DFT results

When Ag3TaTe2Se2 in Cmm2, orthorhombic is calculated with r2SCAN+rVV10, the Bader partial charge averaged over Ag sites is 0.15 e, the Bader partial charge averaged over Ta sites is 1.57 e, the Bader partial charge averaged over Te sites is -0.37 e and the Bader partial charge averaged over Se sites is -0.65 e.